First-principles data

| formula | space group | system | method | remark | result |
|---|---|---|---|---|---|
| Zr3TeBr7 | P3m1 | - | r2SCAN+rVV10 | - | distance to the convex hull 3 meV atom⁻¹; cohesion energy 4.31 eV/atom; mass density 4.80 g/cm^3; E_form (SOC) -1.502 eV/atom |
| lautite (CuAsS) | Pnma | neutral vacant S site, μ_S at the S-rich limit | r2SCAN | - | ΔE_f 1.94 eV |
| Na4NpO5 | I4/m | evaluated at temperature T = 600 K | r2SCAN | - | third- to second-order force ratio F_3/F_2 in percent at classical thermal displacements 22; Γ_4ph as a percentage of Γ_total for heat-carrying phonons 24; percent of lattice heat conduction due to interband phonon tunneling 15 |
| Sc3Mg2Ni3 | P63/mcm | - | r2SCAN | - | ⟨V_Bader⟩(Sc) 13.2 Å³; ⟨V_Bader⟩(Mg) 6.0 Å³; ⟨V_Bader⟩(Ni) 28.8 Å³ |
| Ti7Ni6 | R-3m | - | PET-OMat-S (machine-learned potential) | - | elastic constant C44 49.80 GPa; Poisson's ratio (Voigt–Reuss–Hill average) 0.298; v_L (polycrystal) 6.071 km/s; transverse acoustic velocity v_T in polycrystalline form 3.256 km/s; Debye characteristic temperature from elastic data 452.5 K |
| InNbTe3 | Amm2 | - | r2SCAN+rVV10 | - | volume per atom 28.3 Å^3/atom |
| CuSe6F2 | P-1 | - | r2SCAN+rVV10 | without LO-TO splitting | highest optical phonon frequency at Γ 561 cm⁻¹ |
| Cd3ZnO4 | Pmn21 | - | r2SCAN | - | Cd root mean square displacement (1D RMSD) at 298 K 0.111 Å; Zn root mean square displacement (1D RMSD) at 298 K 0.099 Å; O root mean square displacement (1D RMSD) at 298 K 0.106 Å |
| TiTcCoSn(110) | F-43m | 4.3 Å thin film | r2SCAN | doubtful | work function 4.16 eV |
| Mg8PdCu2 | Immm | - | r2SCAN | - | main component V_zz of the EFG tensor at Pd -2.94 ×10²¹ V/m²; asymmetry parameter of the electric field gradient at Pd 0.67; unsigned quadrupole coupling constant (QCC) of Pd 46.9 MHz; highest zero-field quadrupole resonance frequency of the Pd nuclei 13.1 MHz; main component V_zz of the EFG tensor at Cu -0.85 ×10²¹ V/m²; asymmetry parameter of the electric field gradient at Cu 0.85 |
| Tl2UTe3O12 | R-3m | - | r2SCAN | - | thallium 6s density of states at the Fermi energy per eV per thallium atom 0.005; thallium 6p density of states at the Fermi energy per eV per thallium atom 0.013; uranium 6d density of states at the Fermi energy per eV per uranium atom 0.045; uranium 5f density of states at the Fermi energy per eV per uranium atom 0.33; tellurium 5s density of states at the Fermi energy per eV per tellurium atom 0.16; tellurium 5p density of states at the Fermi energy per eV per tellurium atom 0.016 |
| BaSrPdSi | R3m | - | r2SCAN+rVV10 | metallic, and in good metals electrons carry most of the heat | electronic thermal conductivity at 300 K from the Wiedemann–Franz law (r2SCAN) 13 W/(m K); Pugh ratio (K/G) 2.73; longitudinal speed of sound 2.69 km/s; sound velocity v_T (shear mode) 1.34 km/s; average acoustic velocity 1.50 km/s; Debye temperature 137 K; minimal lattice thermal conductivity (k_min) 0.28 W/(m K) |
| K2HoScTe4 | P2/m | - | r2SCAN+rVV10 shifted to the HSE06 gap | - | RI (λ = 589 nm, ⊥ ab plane) 2.67; index of refraction along b at a wavelength of 589 nm 3.14; refractive index n along [100] at λ = 589 nm 3.16 |
| La3Pt4As4 | Immm | - | r2SCAN | - | reflectance at a wavelength of 450 nm 39 %; reflectance at a wavelength of 550 nm 41 %; reflectance at a wavelength of 633 nm 44 %; reflectance at a wavelength of 650 nm 44 % |
| Ba3Al2P4 | C2/c | - | r2SCAN+rVV10 | - | main component V_zz of the EFG tensor at Al -0.30 ×10²¹ V/m²; asymmetry parameter of the electric field gradient at Al 0.63; unsigned quadrupole coupling constant (QCC) of Al 1.07 MHz; highest zero-field quadrupole resonance frequency of the Al nuclei 0.300 MHz |
| CoCrO3 | R-3 | - | r2SCAN+U and HSE06 | - | frequency of the most intense IR-active phonon 583 cm⁻¹; integrated intensity of the strongest infrared absorption band 1127 km/mol; sum of infrared (IR) band intensities 3066 km/mol; wavenumber of the highest-lying longitudinal polar phonon 735 cm⁻¹ |
| FrK3F4 | Cmmm | - | HISS+SOC | - | theoretical minimum direct band gap 7.835 eV; G_Hill 14.71 GPa; polycrystalline Young's modulus (Hill) 37.74 GPa; Poisson's ratio (Voigt–Reuss–Hill average) 0.283; v_L (polycrystal) 3.495 km/s; transverse acoustic velocity v_T in polycrystalline form 1.924 km/s |
| Zr3In | I4/mmm | - | r2SCAN | - | enthalpy of formation -0.28 eV/atom |
| TaAs2 | C2/m | - | r2SCAN | - | centroid of the phonon DOS 181 cm⁻¹; Debye temperature from the first moment of the phonon density of states 347 K; largest gap in the phonon spectrum 8 cm⁻¹; zero-point energy 33.7 meV atom⁻¹; gravimetric heat capacity at constant volume (298 K) 0.211 J/g·K |
| Sr2Pd4ZnGa3 | P-4m2 | - | r2SCAN | - | DOS(E_F) 0.45 per eV per atom |
| PtC10N2H8Cl2F2 | P-1 | - | r2SCAN+rVV10 | - | elastic tensor component C24 -2.5 GPa; elastic tensor component C25 -2.1 GPa; elastic tensor component C26 -0.7 GPa; elastic tensor component C34 -6.9 GPa; elastic tensor component C35 -3.8 GPa; elastic tensor component C36 -0.3 GPa |
| NiMnTe4 | P2/m | - | r2SCAN+rVV10 | - | layer thickness z_max − z_min from atomic coordinates 3.06 Å; d_interlayer (bulk) 5.58 Å; minimum interatomic separation between neighbouring layers 3.50 Å |
| YPd7Zn5 | Imm2 | - | r2SCAN | - | DOS(E_F) 0.30 per eV per atom |
| CuMg14AlO16 | Pmmm | electrons | HSE06 + SOC | - | S at carrier concentration 1e+18 cm⁻³ and T = 600 K -452 uV/K; S at carrier concentration 1e+19 cm⁻³ and T = 600 K -259 uV/K; S at carrier concentration 1e+20 cm⁻³ and T = 600 K -97 uV/K |